Simulation summary

## amorphous Si90Sr10 oxide
r²SCAN+rVV10 results
remark: a learned potential made the glass; this method failed its lab check; its conductivities tend to be low
κ_AF at 300 K: 0.822 W m⁻¹ K⁻¹
thermal diffusivity at 300 K: 0.493 mm²/s

## a-Ag₁₉Ge₃₀Te₅₁
r²SCAN+rVV10 results
remark: a learned potential made the glass; this method failed its lab check; its conductivities tend to be low
κ_AF at 300 K: 0.166 W m⁻¹ K⁻¹
thermal diffusivity at 300 K: 0.118 mm²/s

## amorphous Si64H27N9 at 2.093 g/cm³
r²SCAN+rVV10 results
remark: a learned potential made the glass; this method failed its lab check; its conductivities tend to be low
κ_AF at 300 K: 0.561 W m⁻¹ K⁻¹
thermal diffusivity at 300 K: 0.326 mm²/s

## amorphous Ge10Te90 oxide
r²SCAN+rVV10 results
remark: a learned potential made the glass; this method failed its lab check; its conductivities tend to be low
κ_AF at 300 K: 0.516 W m⁻¹ K⁻¹
thermal diffusivity at 300 K: 0.246 mm²/s

## amorphous Al50Y28Sc13La9 oxide
r²SCAN+rVV10 results
remark: a learned potential made the glass; this method failed its lab check; its conductivities tend to be low
κ_AF at 300 K: 0.979 W m⁻¹ K⁻¹
thermal diffusivity at 300 K: 0.416 mm²/s

## a-As₅S₄₅Te₅₀
r²SCAN+rVV10 results
remark: a learned potential made the glass; this method failed its lab check; its conductivities tend to be low
κ_AF at 300 K: 0.138 W m⁻¹ K⁻¹
thermal diffusivity at 300 K: 0.111 mm²/s

## a-Al₀.₆₈Mg₀.₃₂OxNy (N/(N+O) = 0.17)
r²SCAN+rVV10 results
remark: a learned potential made the glass; this method failed its lab check; its conductivities tend to be low
κ_AF at 300 K: 1.47 W m⁻¹ K⁻¹
thermal diffusivity at 300 K: 0.608 mm²/s

## a-La₂O₃-ZrO₂-HfO₂-TiO₂ (23.4 mol% ZrO₂, 17.5 mol% HfO₂ and 13.1 mol% TiO₂, balance La₂O₃)
r²SCAN+rVV10 results
remark: a learned potential made the glass; this method failed its lab check; its conductivities tend to be low
κ_AF at 300 K: 0.759 W m⁻¹ K⁻¹
thermal diffusivity at 300 K: 0.340 mm²/s

## a-GeO₂-Nb₂O₅-TiO₂ (17 mol% Nb₂O₅ and 9.4 mol% TiO₂, balance GeO₂)
r²SCAN+rVV10 results
remark: a learned potential made the glass; the cells have voids; this method failed its lab check; its conductivities tend to be low
κ_AF at 300 K: 0.625 W m⁻¹ K⁻¹
thermal diffusivity at 300 K: 0.326 mm²/s

## a-In₂O₃-SnO₂-MgO-SiO₂ (27.8 mol% SnO₂, 26.4 mol% MgO and 6.9 mol% SiO₂, balance In₂O₃)
r²SCAN+rVV10 results
remark: a learned potential made the glass; this method failed its lab check; its conductivities tend to be low
κ_AF at 300 K: 0.771 W m⁻¹ K⁻¹
thermal diffusivity at 300 K: 0.310 mm²/s

## a-Zr₀.₈₉Hf₀.₁₁O₂
r²SCAN+rVV10 results
remark: a learned potential made the glass; this method failed its lab check; its conductivities tend to be low
κ_AF at 300 K: 1.03 W m⁻¹ K⁻¹
thermal diffusivity at 300 K: 0.407 mm²/s

## a-C₀.₅₆H₀.₃₃B₀.₁₁ (2.242 g/cm3)
r²SCAN+rVV10 results
remark: a learned potential made the glass; the glass is under strong stress; this method failed its lab check; its conductivities tend to be low
κ_AF at 300 K: 1.48 W m⁻¹ K⁻¹
thermal diffusivity at 300 K: 0.714 mm²/s

## a-Ge₁₉Sb₂₈Se₂₁Te₃₂
r²SCAN+rVV10 results
remark: a learned potential made the glass; this method failed its lab check; its conductivities tend to be low
κ_AF at 300 K: 0.158 W m⁻¹ K⁻¹
thermal diffusivity at 300 K: 0.125 mm²/s

## a-Ta₂O₅-La₂O₃-Nb₂O₅-HfO₂ (19.8 mol% HfO₂, 16.2 mol% La₂O₃ and 14.4 mol% Nb₂O₅, balance Ta₂O₅)
r²SCAN+rVV10 results
remark: a learned potential made the glass; this method failed its lab check; its conductivities tend to be low
κ_AF at 300 K: 0.681 W m⁻¹ K⁻¹
thermal diffusivity at 300 K: 0.303 mm²/s

## a-HfO₂-Ta₂O₅-SiO₂ (18 mol% SiO₂ and 12.4 mol% Ta₂O₅, balance HfO₂)
r²SCAN+rVV10 results
remark: a learned potential made the glass; this method failed its lab check; its conductivities tend to be low
κ_AF at 300 K: 0.732 W m⁻¹ K⁻¹
thermal diffusivity at 300 K: 0.307 mm²/s

## amorphous Si62P20Zn18 oxide
r²SCAN+rVV10 results
remark: a learned potential made the glass; this method failed its lab check; its conductivities tend to be low
κ_AF at 300 K: 0.751 W m⁻¹ K⁻¹
thermal diffusivity at 300 K: 0.416 mm²/s

## amorphous Zr51Si49 oxynitride with 33% N
r²SCAN+rVV10 results
remark: a learned potential made the glass; this method failed its lab check; its conductivities tend to be low
κ_AF at 300 K: 0.877 W m⁻¹ K⁻¹
thermal diffusivity at 300 K: 0.397 mm²/s

## a-SnO₂-Ga₂O₃-ZnO-SiO₂ (30.2 mol% ZnO, 16.3 mol% Ga₂O₃ and 14 mol% SiO₂, balance SnO₂)
r²SCAN+rVV10 results
remark: a learned potential made the glass; this method failed its lab check; its conductivities tend to be low
κ_AF at 300 K: 0.756 W m⁻¹ K⁻¹
thermal diffusivity at 300 K: 0.307 mm²/s